{"compound": "tetragonal Zr2NiIn", "space_group": "P4/mmm, No. 123", "method": "PET-OMat-S (machine-learned potential)", "cell volume V [Å³]": 77.06, "number of atoms in the cell": 4, "volume per atom [Å³]": 19.26}
{"compound": "monoclinic GeMoO2", "space_group": "P2/c, No. 13", "method": "r2SCAN+U", "unit-cell volume [Å³]": 108.2, "number of formula units Z": 2}
{"compound": "hexagonal YNi5", "space_group": "P6/mmm, No. 191", "method": "DFT (r2SCAN)", "volume of the unit cell [Å³]": 79.50, "number of formula units Z": 1}
{"compound": "tetragonal bismuth oxyselenide", "space_group": "I4/mmm, No. 139", "method": "hybrid DFT (HSE06)", "volume of the conventional unit cell (Z = 2) [Å³]": 183.9}
{"compound": "hexagonal DyPtAs", "space_group": "P6_3/mmc, No. 194", "method": "DFT (r2SCAN)", "cell volume [Å³]": 240.0, "number of atoms in the cell": 12, "volume per atom [Å³]": 20.00}
{"compound": "face-centered cubic palladium", "method": "DFT (r2SCAN)", "cell volume [Å³]": 59.82, "number of atoms in the cell": 4, "volume per atom [Å³]": 14.96}
{"compound": "ZnAl3", "space_group": "I4/mmm", "method": "DFT (r2SCAN)", "unit cell volume (Z = 2) [Å³]": 125.6}
{"compound": "YScInN3", "space_group": "Pmmm", "method": "DFT-LDA", "conventional cell volume [Å³]": 149.4, "number of atoms in the cell": 12}
{"compound": "triclinic CuHgF8", "space_group": "P-1, No. 2", "method": "DFT (r2SCAN)", "conventional cell volume [Å³]": 130.9, "number of atoms in the cell": 10}
{"compound": "hexagonal FrLuS2", "space_group": "P6_3/mmc, No. 194", "method": "PET-MAD-S 1.6 (machine-learned potential)", "unit cell volume (8 atoms) [Å³]": 229.5, "volume per atom [Å³]": 28.69}
{"compound": "tetragonal ordered CsBr0.5I0.5", "space_group": "P4/mmm, No. 123", "method": "DFT (r2SCAN)", "unit cell volume (4 atoms) [Å³]": 218.2}
{"compound": "cubic MgScAgTl", "space_group": "F-43m, No. 216", "method": "DFT (PBEsol)", "unit cell volume [Å³]": 323.9, "number of formula units Z": 4}
{"compound": "InGaAl2P3As", "space_group": "Cm", "method": "DFT (r2SCAN)", "unit cell volume (16 atoms) [Å³]": 355.8, "volume per atom [Å³]": 22.24}
{"compound": "tetragonal Ca2SnVO6", "space_group": "P4/mmm, No. 123", "method": "PET-OMat-S (machine-learned potential)", "unit cell volume [Å³]": 125.2, "number of formula units Z": 1}
{"compound": "tetragonal Pb2SeS", "space_group": "P4/mmm, No. 123", "method": "DFT-LDA", "unit-cell volume [Å³]": 104.8, "number of formula units Z": 1}
{"compound": "orthorhombic BaSrCdAsP", "space_group": "Cmc2_1, No. 36", "method": "r2SCAN+rVV10", "cell volume [Å³]": 580.8, "number of atoms in the cell": 20, "volume per atom [Å³]": 29.04}
{"compound": "orthorhombic ZrCuAl4", "space_group": "Cmme, No. 67", "method": "EAM (force field)", "remark": "doubtful: it relaxed to a cell whose proportions differ from the given one's by over 8%", "conventional cell volume (Z = 4) [Å³]": 447.2}
{"compound": "cubic HgPd2Ag", "space_group": "Fm-3m, No. 225", "method": "hybrid DFT (HSE06)", "unit-cell volume [Å³]": 269.7, "number of formula units Z": 4, "volume per atom [Å³]": 16.85}
{"compound": "tetragonal Ag3ZnGa12", "space_group": "P4/mmm, No. 123", "method": "DFT (r2SCAN)", "cell volume [Å³]": 279.0, "number of atoms in the cell": 16}
{"compound": "monoclinic In3AlO6", "space_group": "Cm, No. 8", "method": "DFT (PBEsol)", "unit cell volume [Å³]": 242.8, "number of formula units Z": 2}
{"compound": "monoclinic AgCdGaTe3", "space_group": "Cc, No. 9", "method": "PET-OMAD-S+D3(BJ) (machine-learned potential)", "unit cell volume [Å³]": 726.3, "number of atoms in the cell": 24}
{"compound": "Mg5S2Se2Te", "space_group": "R3m", "method": "vdW-DF-C09", "cell volume V (hexagonal axes, 30 atoms) [Å³]": 795.2}
{"compound": "GaCr2RhO6", "space_group": "C2/c", "method": "hybrid DFT (HSE06)", "cell volume [Å³]": 787.2, "number of formula units Z": 8}
{"compound": "Pb5ZrTi4O15", "space_group": "Cmm2", "method": "DFT (r2SCAN)", "volume of the unit cell [Å³]": 669.5, "number of atoms in the cell": 50, "volume per atom [Å³]": 13.39}